| formula | symmetry | theory | result |
|---|---|---|---|
| LiO2Br | P42/ncm | MACE-MPA-0+D3(BJ) (machine-learned potential) | volume of the unit cell (Z = 4) 220.8 Å³ |
| tetragonal Ta₅Cu₄Ge₄ | I4/m, #87 | PET-OMat-S (machine-learned potential) | cell volume 392.3 Å³; number of formula units Z 2 |
| orthorhombic HfTi₃In₄ | Pmma, #51 | r²SCAN | cell volume V 318.1 Å³; number of formula units Z 2 |
| rhombohedral SnH | R3̄m, #166 | rev-vdW-DF2 | volume of the conventional unit cell (hexagonal axes, Z = 6) 235.8 Å³; volume per atom 19.65 Å³ |
| monoclinic PtIr₃GeSi₃ | Pm, #6 | r²SCAN+rVV10 | volume of the unit cell 117.2 Å³; number of formula units Z 1 |
| NaCl-type SrS | - | r²SCAN | unit cell volume 221.1 Å³; number of formula units Z 4 |
| tetragonal BaPr₂ZnS₅ | I4/mcm, #140 | r²SCAN | cell volume 861.1 Å³; number of atoms in the cell 36 |
| trigonal Zr₁₀Al₆O | P3̄1m, #162 | r²SCAN | cell volume (17 atoms) 329.6 Å³ |
| hcp La | - | DFT-LDA | unit cell volume 70.61 Å³; number of atoms in the cell 2 |
| hexagonal MgNiP | P6₃/mmc, #194 | r²SCAN | volume of the conventional unit cell (6 atoms) 89.10 Å³; volume per atom 14.85 Å³ |
| tetragonal AgBGeO₄ | I4̄, #82 | r²SCAN | unit cell volume (14 atoms) 167.6 Å³ |
| tetragonal Na₂CuSbSe₄ | I4̄, #82 | HSE | volume of the unit cell (16 atoms) 454.6 Å³; volume per atom 28.41 Å³ |
| trigonal Li₂AgF₃ | P3̄m1, #164 | PET-MAD-S 1.6+D3(BJ) (machine-learned potential) | unit cell volume (6 atoms) 58.63 Å³ |
| rhombohedral Sc₄Al₃N₇ | R3m, #160 | HSE | unit-cell volume (hexagonal axes) 419.0 Å³; number of formula units Z 3; volume per atom 9.977 Å³ |
| rhombohedral Gd₂Ni₁₄Sn₃ | R3m, #160 | PBE+U | unit cell volume (hexagonal axes) 808.3 Å³; number of formula units Z 3 |
| cubic PdSe | Fm3̄m, #225 | GGA-PBE | cell volume 147.9 Å³; number of formula units Z 4 |
| ZrV | Pm-3m | GGA-PBE | volume of the conventional unit cell (Z = 1) 37.42 Å³ |
| SrCd2P2 | P-3m1 | r²SCAN | unit cell volume 119.9 Å³; number of atoms in the cell 5 |
| cubic Cs₂AgIrCl₆ | Fm3̄m, #225 | r²SCAN | unit-cell volume (Z = 4) 1066 Å³ |
| orthorhombic Pb₃ZnSSe₃ | Amm2, #38 | PET-OMat-S (machine-learned potential) | unit cell volume 465.2 Å³; number of atoms in the cell 16 |
| trigonal HfZrCr₄N₆ | P3m1, #156 | GGA-PBEsol | cell volume (12 atoms) 114.5 Å³ |
| Cs2MgBrClI2 | Immm | PET-MAD-S 1.6+D3(BJ) (machine-learned potential) | conventional cell volume 528.8 Å³; number of atoms in the cell 14 |
| Sc5In3N8 | Immm | HSE | volume of the conventional unit cell 376.8 Å³; number of formula units Z 2 |
| cubic Ag | Fm3̄m, #225 | GGA-PBEsol | conventional cell volume 66.77 Å³; number of atoms in the cell 4 |